compound, functional, E_rel (start = 0) [eV]
"Si: the Si(001) surface with 3 O added, structure 284c60", PBEsol, -4.29